DFT results

We ran r²SCAN on TiGeSi [Cmcm] and found that its electron–phonon coupling constant λ is 0.18, its Σλ_ν/λ for the three lowest phonon branches (ν = 1–3) is 18 %, its superconducting transition temperature is 0.00 K, its anisotropic Tc is 0.00 K, its electronic specific heat coefficient γ including electron-phonon enhancement is 2.0 mJ/(K² mol of formula units) and its sum of the spin-up and spin-down DOS at the Fermi energy is 0.24 per eV per atom.

We ran PBEsol with spin–orbit coupling on half-Heusler HfRuSb and found that its electron–phonon coupling constant λ is 0.62, its Σλ_ν/λ for the three lowest phonon branches (ν = 1–3) is 45 %, its superconducting transition temperature is 2.6 K, its anisotropic Tc is 2.6 K, its McMillan Tc is 2.9 K and its Allen–Dynes Tc is 2.9 K.